Simulation summary

ScAgIn (space group P$\bar{6}$m2) by r2SCAN => (ρλ)_max (worst transport axis) 18.8 ×10⁻¹⁶ Ω m², spin polarization P of the electric current 6 %
BaCoIrGe$_2$ (space group I$\bar{4}$m2) by r2SCAN => (ρλ)_max (worst transport axis) 38.3 ×10⁻¹⁶ Ω m²
Sr3Ag9In2 (space group Immm) by r2SCAN => (ρλ)_max (worst transport axis) 23.7 ×10⁻¹⁶ Ω m²
Sr2NiAuP2 (space group P-6m2) by r2SCAN => (ρλ)_max (worst transport axis) 938 ×10⁻¹⁶ Ω m²
LaYAg$_2$ (space group P4/mmm) by r2SCAN => (ρλ)_max (worst transport axis) 15.0 ×10⁻¹⁶ Ω m²
Nb$_8$C$_3$N$_2$ (space group C2/m) by r2SCAN => (ρλ)_max (worst transport axis) 21.5 ×10⁻¹⁶ Ω m²
SrRh6Ge4 (space group P-6m2) by r2SCAN => (ρλ)_max (worst transport axis) 23.4 ×10⁻¹⁶ Ω m²
Mn$_2$CoZnN (space group P4/mmm) by r2SCAN => (ρλ)_max (worst transport axis) 21.4 ×10⁻¹⁶ Ω m², spin polarization P of the electric current 3 %
CePd2Si2 (space group No. 139) by r2SCAN => (ρλ)_max (worst transport axis) 18.1 ×10⁻¹⁶ Ω m²
ZnGa$_3$ (space group P4/mmm) by r2SCAN => (ρλ)_max (worst transport axis) 6.41 ×10⁻¹⁶ Ω m²
VAl (space group Cmmm) by r2SCAN => (ρλ)_max (worst transport axis) 34.5 ×10⁻¹⁶ Ω m²
Ba$_3$InGe (space group Fmmm) by r2SCAN => (ρλ)_max (worst transport axis) 59.9 ×10⁻¹⁶ Ω m², spin polarization P of the electric current 12 %
Ni13Pt2 (space group P-1) by r2SCAN => (ρλ)_max (worst transport axis) 12.8 ×10⁻¹⁶ Ω m², spin polarization P of the electric current 60 %
Na$_3$Tl$_5$ (space group I4/mmm) by r2SCAN => (ρλ)_max (worst transport axis) 17.8 ×10⁻¹⁶ Ω m²
Mg3ZnIn3 (space group Cmmm) by r2SCAN => (ρλ)_max (worst transport axis) 14.8 ×10⁻¹⁶ Ω m²
Ti3Te (space group I-4) by r2SCAN => (ρλ)_max (worst transport axis) 41.0 ×10⁻¹⁶ Ω m², spin polarization P of the electric current 0.0 %
Y$_6$NiIr (space group Pmc2$_1$) by r2SCAN => (ρλ)_max (worst transport axis) 55.1 ×10⁻¹⁶ Ω m², spin polarization P of the electric current 3 %
V$_4$AuZnC$_2$ (space group P$\bar{6}$m2) by r2SCAN => (ρλ)_max (worst transport axis) 23.2 ×10⁻¹⁶ Ω m²
Ti2MnSi2 (space group P4/mbm) by r2SCAN => (ρλ)_max (worst transport axis) 18.0 ×10⁻¹⁶ Ω m², spin polarization P of the electric current 15 %
LaScPd2Zn2 (space group P-3m1) by r2SCAN => (ρλ)_max (worst transport axis) 18.8 ×10⁻¹⁶ Ω m²
Hf$_3$Cu$_4$Ga$_2$ (space group C2/m) by r2SCAN => (ρλ)_max (worst transport axis) 20.8 ×10⁻¹⁶ Ω m²
Sr3Ga2Sn3 (space group Cmcm) by r2SCAN => (ρλ)_max (worst transport axis) 86.5 ×10⁻¹⁶ Ω m²
Sr2Pd6SnAs (space group R-3m) by r2SCAN => (ρλ)_max (worst transport axis) 35.1 ×10⁻¹⁶ Ω m²
AlCrRhO$_6$ (space group P4$_2$nm) by r2SCAN => (ρλ)_max (worst transport axis) 49.7 ×10⁻¹⁶ Ω m², spin polarization P of the electric current 100 %